Simulation summary

| compound | symmetry | theory | result | experiment |
|---|---|---|---|---|
| Ba4Te3S | Pm-3m | PBEsol | bulk elastic modulus 34 GPa | - |
| Sr3Cu2Sc2O5S2 | I4/mmm | r²SCAN | formation enthalpy -2.65 eV/atom | - |
| (C$_3$H$_9$S)$_2$(B$_{12}$H$_{12}$) | R-3 | HSE06 | theoretical smallest direct gap 6.18 eV | - |
| Ir1 P1 S1 | Pca2$_1$ | r²SCAN | V/N 15.2 Å³ per atom | - |
| rock-salt strontium monoselenide | - | PBE | formation enthalpy -2.04 eV/atom | formation enthalpy -385.8 kJ/mol (298 K) |
| TiCoBi | F-43m | PBEsol | wavenumber of the lowest-lying optical phonon at the Brillouin zone centre (negative if imaginary) 206.9 cm-1; mean electronic dielectric constant ε$_∞$ 22.16; average κ$_L$ at room temperature 24.54 W m-1 K-1; average κ$_L$ at room temperature (isotopically pure) 25.09 W m-1 K-1; polarization-averaged long-wavelength refractive index 4.708; birefringence Δn (n$_e$ − n$_o$) 0.000 | - |
| Hg1 O3 Pb1 | R-3c | r²SCAN | bulk elastic modulus 134 GPa | - |
| ordered Hf$_{0.5}$Ti$_{0.5}$Si$_2$ | F222 | PET-OMat-S (machine-learned potential) | G$_{VRH}$ 90.94 GPa; Young's modulus (Voigt–Reuss–Hill average) 222.5 GPa; Poisson's ratio ν$_H$ in the Hill approximation 0.223; aggregate compressional wave velocity V$_P$ 6.447 km/s; transverse sound velocity v$_t$ of the polycrystalline aggregate 3.849 km/s; θ$_D$^el 511.2 K | - |